[MACE-MPA-0 (machine-learned potential)] perovskite magnesium metagermanate: formation energy from the elements = -2.18 eV/atom; vs measured: MgGeO3 (phase not stated): formation enthalpy = -1208.3 kJ/mol (298 K)